Simulation summary

Cs5K3S2Se2 [Cm] by DFT (PBEsol) → lowest q = 0 optical phonon frequency ν_opt (minus sign if imaginary) 34.45 cm^-1, ⟨ε_∞⟩ 3.550, static refractive index n(0) averaged over directions 1.884
Ag₅Cu₃ [P4/mmm], +1.5% axial strain in the [110] direction by EAM (force field) → lowest q = 0 optical phonon frequency ν_opt (minus sign if imaginary) 51.90 cm^-1